portlandite (CaH2O2), freestanding sheet, 3 layers; r2SCAN+D3(BJ); cleavage energy: 0.5 J/m²
1T-HfSe2 (P-3m1), sheet, 4 layers; PBE+D3(BJ); cleavage energy: 0.5 J/m²
Ba4Mn2Nb2O11 (I4/mmm, tetragonal); r2SCAN+U; largest atomic moment: 4.02 μB; magnetisation: 0.00 T; lead of parallel spins over the best other order: -13 meV per magnetic atom
NdZnSbO (P4/nmm); GGA-PBE; density: 6.81 g/cm³; energy above competing phases: -22 meV/atom